Simulation summary

When cubic Ba2HfS6Zr [Fm-3m, no. 225] is calculated with HSE06 + SOC, the undoped conductivity over relaxation time (600 K) is 6.9e-05 ×10¹⁸ per Ω m s and the undoped conductivity over relaxation time (900 K) is 0.0081 ×10¹⁸ per Ω m s.
When AlBMo MAB phase is calculated with HSE06 + SOC, the undoped conductivity over relaxation time (a, 300 K) is 360 ×10¹⁸ per Ω m s, the undoped conductivity over relaxation time (a, 600 K) is 350 ×10¹⁸ per Ω m s, the undoped conductivity over relaxation time (a, 900 K) is 350 ×10¹⁸ per Ω m s, the undoped conductivity over relaxation time (b, 300 K) is 48 ×10¹⁸ per Ω m s, the undoped conductivity over relaxation time (b, 600 K) is 49 ×10¹⁸ per Ω m s and the undoped conductivity over relaxation time (b, 900 K) is 52 ×10¹⁸ per Ω m s.
When triclinic SeTe [P1, no. 1] is calculated with r2SCAN + SOC (remark: The undoped crystal's own electrons and holes change the coefficient by 10 μV/K or more up to 10¹⁸ per cm³ at 600 K and up to 10¹⁹ at 900 K, and the second set's often at heavier doping and lower temperature too. Those values hang on the gap, and on giving electrons and holes the same relaxation time. r2SCAN usually makes a gap too narrow. HSE06 gives these bands a gap of 0.86 eV), the undoped conductivity over relaxation time (third, 300 K) is 3.3e-05 ×10¹⁸ per Ω m s, the undoped conductivity over relaxation time (third, 600 K) is 0.020 ×10¹⁸ per Ω m s and the undoped conductivity over relaxation time (third, 900 K) is 0.24 ×10¹⁸ per Ω m s.
We ran HSE06 + SOC on orthorhombic GeScSe3 [Cmc21, no. 36] and found that its undoped conductivity over relaxation time (a, 300 K) is 140 ×10¹⁸ per Ω m s, its undoped conductivity over relaxation time (a, 600 K) is 140 ×10¹⁸ per Ω m s, its undoped conductivity over relaxation time (a, 900 K) is 140 ×10¹⁸ per Ω m s, its undoped conductivity over relaxation time (b, 300 K) is 7.1 ×10¹⁸ per Ω m s, its undoped conductivity over relaxation time (b, 600 K) is 7.3 ×10¹⁸ per Ω m s and its undoped conductivity over relaxation time (b, 900 K) is 7.7 ×10¹⁸ per Ω m s.